DFT results

Bi4Au3La3 [I-43d] was studied in PET-MAD, by thermodynamic integration, where its m.p. (universal ML force field) equals 1201 K, its ΔH_fus (uMLIP) equals 185 kJ/mol and its relative volume change upon melting from a universal machine-learning interatomic potential equals 4.3 %. Pb3Zr5B [P6_3/mcm] was studied in PET-OMAD, by thermodynamic integration, where its m.p. (universal ML force field) equals 2093 K, its ΔH_fus (uMLIP) equals 346.5 kJ/mol and its relative volume change upon melting from a universal machine-learning interatomic potential equals 9.5 %. Sc3B5C [P-62m] was studied in PET-MAD, by thermodynamic integration, where its m.p. (universal ML force field) equals 2542 K, its ΔH_fus (uMLIP) equals 483.3 kJ/mol and its relative volume change upon melting from a universal machine-learning interatomic potential equals 22.7 %.